{"compound": "wolframite-type nickel(II) molybdate", "method": "hybrid DFT (HSE06)", "net moment [μB/formula unit]": 0.00}
{"compound": "caesium manganese bromide (CsMnBr₃)", "space_group": "P6₃/mmc", "method": "DFT-PBE", "net moment [μB/formula unit]": 0.00}
{"compound": "CuO₄Ru", "space_group": "Cmcm", "method": "r2SCAN+rVV10", "net moment [μB/formula unit]": 0.00}
{"compound": "ScMn4Ni5Sn5", "space_group": "R3m", "method": "DFT-PBE", "remark": "another spin order may be lower", "net moment [μB/formula unit]": 12.8}
{"compound": "N₃Y₄", "space_group": "R-3m", "method": "r2SCAN+rVV10", "net moment [μB/formula unit]": 0.00}
{"compound": "MnRu₃", "space_group": "Pmmn", "method": "DFT (r2SCAN)", "net moment [μB/formula unit]": 0.00}
{"compound": "CoFeMg₃S₅", "space_group": "P1", "method": "DFT (r2SCAN)", "net moment [μB/formula unit]": 1.0}
{"compound": "HfO₃V", "space_group": "R-3", "method": "r2SCAN+U", "net moment [μB/formula unit]": 0.00}
{"compound": "HgNbTi₂", "space_group": "P4/mmm", "method": "DFT (r2SCAN)", "net moment [μB/formula unit]": 0.00}
{"compound": "AcO₃Y", "space_group": "Pnma", "method": "DFT (r2SCAN)", "net moment [μB/formula unit]": 0.00}
{"compound": "Na2MgCoF7", "space_group": "Imma", "method": "r2SCAN+U", "net moment [μB/formula unit]": 0.00}
{"compound": "Fe₃H₆NaO₁₄S₂", "space_group": "C2", "method": "r2SCAN+U", "net moment [μB/formula unit]": 0.00}
{"compound": "EuIr₂Si₂", "space_group": "I4/mmm", "method": "LAK", "net moment [μB/formula unit]": 6.89}
{"compound": "CoNbSi₂Ti", "space_group": "I-4m2", "method": "WC", "remark": "another spin order may be lower", "net moment [μB/formula unit]": 1.81}
{"compound": "LuSeBr", "space_group": "Pmmn", "method": "r2SCAN+rVV10", "net moment [μB/formula unit]": 0.00}
{"compound": "NiPdSi", "space_group": "P-62m", "method": "DFT (r2SCAN)", "net moment [μB/formula unit]": 0.00}
{"compound": "AlIr₂Mn", "space_group": "P4/mmm", "method": "DFT-PBEsol", "remark": "other calculations of this phase find no net moment", "net moment [μB/formula unit]": 4.00}
{"compound": "AlSeSi", "space_group": "R-3m", "method": "DFT (r2SCAN)", "net moment [μB/formula unit]": 0.00}
{"compound": "Ag₂Au₄Ra", "space_group": "I4/mmm", "method": "DFT (r2SCAN)", "net moment [μB/formula unit]": 0.00}
{"compound": "C₁₆H₂₀CoN₁₄S₂", "space_group": "P-1", "method": "r2SCAN+rVV10", "net moment [μB/formula unit]": 3.00}
{"compound": "PtS₆TiV", "space_group": "Cm", "method": "vdW-DF-cx", "remark": "another spin order may be lower", "net moment [μB/formula unit]": 1.00}
{"compound": "Co₅Cu", "space_group": "P-62m", "method": "DFT (LDA)", "remark": "another spin order may be lower", "net moment [μB/formula unit]": 7.66}
{"compound": "AgCdK", "space_group": "Imm2", "method": "DFT (r2SCAN)", "net moment [μB/formula unit]": 0.00}
{"compound": "antiperovskite GeOSr₃", "space_group": "Pnma", "method": "DFT (r2SCAN)", "net moment [μB/formula unit]": 0.00}